DFT results

V5S8 [C2/m], Bi substituting for V (site 1 of 3), 1 in 10
functional: PBEsol
ΔE_sub: 2.88 eV

orthorhombic Pd1 Pt5 Ti2 [Pbam]
functional: r²SCAN
V_zz at the Ti nucleus: -0.27 ×10²¹ V/m²
asymmetry parameter of the electric field gradient at Ti: 0.48
abs(C_Q) for Ti: 1.64 MHz
position of the highest-frequency peak in the titanium NQR spectrum: 0.343 MHz
V_zz at the Pd nucleus: -5.84 ×10²¹ V/m²
asymmetry parameter of the electric field gradient at Pd: 0.03

orthorhombic ordered Ta0.5Nb0.5 [Cmmm]
functional: r²SCAN
reflectivity for light of wavelength 450 nm: 49 %
reflectivity for light of wavelength 550 nm: 44 %
reflectivity for light of wavelength 633 nm: 49 %
reflectivity for light of wavelength 650 nm: 52 %

cubic Fr2 I6 Mo1 [Fm-3m]
functional: HSE06
max abs(m) in Mo atomic spheres: 1.73 μB